formula & symmetry & theory & result \\
\hline
AlLi3P2 & Ibam & HSE06 & unit cell volume (24 atoms) 392.9 Å³ \\
Ag2Au7 & P-31m & MACE-MPA-0 (machine-learned potential) & unit cell volume 162.2 Å³; number of atoms in the cell 9 \\
FePtPd14 & Amm2 & r2SCAN & volume of the unit cell 475.7 Å³; number of formula units Z 2 \\
Al2As2GaSb & I-4m2 & r2SCAN & unit cell volume (Z = 2) 299.9 Å³ \\
Sb2Te & P-3m1 & r²SCAN+rVV10 & cell volume V (6 atoms) 180.2 Å³ \\
AuCd3Hg2Yb3 & P-62m & r2SCAN & volume of the unit cell 216.7 Å³; number of formula units Z 1; volume per atom 24.08 Å³ \\
Cu7InO4 & P2/m & PBEsol & volume of the conventional unit cell 165.9 Å³; number of formula units Z 1 \\
BiGeSbTe4 & R3m & rev-vdW-DF2 & unit-cell volume (hexagonal axes) 667.2 Å³; number of atoms in the cell 21 \\
LaOSe2Te & P4/nmm & r2SCAN & cell volume (Z = 2) 239.8 Å³; volume per atom 23.98 Å³ \\
AuPd & R-3m & EAM (force field) & unit cell volume (hexagonal axes) 95.06 Å³; number of formula units Z 3; volume per atom 15.84 Å³ \\
BiCsO6Zr2 & P4/mmm & SevenNet-l3i5 (machine-learned potential) & volume of the unit cell (10 atoms) 150.2 Å³ \\
MoSe4Sr & I4_1/a & PBEsol & volume of the conventional unit cell (24 atoms) 687.2 Å³ \\
Ba2AlAtO6 & Fm-3m & r2SCAN & volume of the unit cell (40 atoms) 554.8 Å³; volume per atom 13.87 Å³ \\
rock-salt titanium nitride & Fm-3m & LDA & cell volume V 73.26 Å³; number of atoms in the cell 8 \\
HgMg3S2Te2 & P3m1 & PET-OMat-S (machine-learned potential) & cell volume 232.3 Å³; number of formula units Z 1 \\
CuGaOS & P21/c & r2SCAN & unit cell volume 268.5 Å³; number of formula units Z 4 \\
HfSe5 & Cmcm & SevenNet-l3i5+D3(BJ) (machine-learned potential) & cell volume 608.4 Å³; number of atoms in the cell 24 \\
CdPRb & P6_3/mmc & r2SCAN & unit-cell volume 180.6 Å³; number of atoms in the cell 6 \\
Mo3Ti5 & P4/mmm & r2SCAN & unit cell volume (8 atoms) 130.2 Å³ \\
BaGe7P12 & R-3 & SevenNet-l3i5 (machine-learned potential) & volume of the unit cell (hexagonal axes, 60 atoms) 1334 Å³ \\
AlCo2Cu5 & R-3m & EAM (force field) & cell volume (hexagonal axes) 292.2 Å³; number of atoms in the cell 24 \\
CdCuFe4O8 & Cm & r2SCAN & conventional cell volume (Z = 2) 312.2 Å³ \\
3R-copper indium oxide & - & r2SCAN & unit cell volume (hexagonal axes) 164.1 Å³; number of formula units Z 3 \\
HfO8Si2Zr & C2/m & SevenNet-0 (machine-learned potential) & volume of the conventional unit cell 335.2 Å³; number of formula units Z 2 \\
GeNiO6Te & P-31c & r²SCAN+U & cell volume V 190.6 Å³; number of formula units Z 2 \\
C15 HfCo2 & Fd-3m & r2SCAN & unit cell volume (Z = 8) 327.1 Å³ \\
NaLiSO & P3m1 & PBE & conventional cell volume 136.7 Å³; number of atoms in the cell 8; volume per atom 17.08 Å³ \\
Ag3AuTi4Zn8 & I4/mmm & PBEsol & unit cell volume 488.7 Å³; number of formula units Z 2 \\
PtRu3Y2 & R-3m & SevenNet-0 (machine-learned potential) & cell volume V (hexagonal axes, Z = 3) 328.4 Å³; volume per atom 18.25 Å³ \\
C5Ca4FeMn2 & C2/m & PET-OMat-S (machine-learned potential) & unit cell volume 395.0 Å³; number of atoms in the cell 24 \\
orthorhombic tridymite (silica) & C222_1 & MACE-MPA-0 (machine-learned potential) & volume of the conventional unit cell (24 atoms) 379.2 Å³; volume per atom 15.80 Å³ \\
AlHfN4Ta & P2_1/c & r2SCAN & unit-cell volume 290.1 Å³; number of formula units Z 4 \\